{"formula": "cubic SrSnO₃", "sg": "Pm3̄m", "xc": "GGA-PBEsol", "conventional cell volume (5 atoms) [Å³]": 69.67}
{"formula": "ReAl₁₂", "sg": "Im3̄", "xc": "GGA-PBEsol", "unit cell volume (26 atoms) [Å³]": 419.4, "volume per atom [Å³]": 16.13}
{"formula": "BaPdTe", "sg": "P6̄m2", "xc": "GGA-PBEsol", "volume of the unit cell [Å³]": 84.59, "number of atoms in the cell": 3}
{"formula": "SmTc₂Si₂", "sg": "I4/mmm", "xc": "r²SCAN", "unit cell volume [Å³]": 174.7, "number of atoms in the cell": 10, "volume per atom [Å³]": 17.47}
{"formula": "Li₂CuO₂", "sg": "Immm", "xc": "MACE-MPA-0 (machine-learned potential)", "cell volume V (Z = 2) [Å³]": 102.4}
{"formula": "V₄Cr₃Mo₂", "sg": "Cm", "xc": "r²SCAN", "volume of the conventional unit cell (Z = 2) [Å³]": 235.4}
{"formula": "ScNi₄Ga", "sg": "Cmmm", "xc": "r²SCAN", "volume of the unit cell (Z = 2) [Å³]": 156.0, "volume per atom [Å³]": 13.00}
{"formula": "YPdIn₂", "sg": "Cmcm", "xc": "GGA-PBEsol", "volume of the conventional unit cell [Å³]": 342.6, "number of formula units Z": 4}
{"formula": "bcc Fe", "xc": "MACE-MPA-0 (machine-learned potential)", "unit cell volume (2 atoms) [Å³]": 23.80}
{"formula": "RbSb₂", "sg": "C2/m", "xc": "GGA-PBEsol", "unit-cell volume (12 atoms) [Å³]": 475.0, "volume per atom [Å³]": 39.58}
{"formula": "UCo₄Pb", "sg": "F4̄3m", "xc": "PET-OMat-S (machine-learned potential)", "cell volume V (24 atoms) [Å³]": 346.1, "volume per atom [Å³]": 14.42}
{"formula": "NbSi₅C₆", "sg": "P3m1", "xc": "AM05", "unit cell volume (12 atoms) [Å³]": 131.4}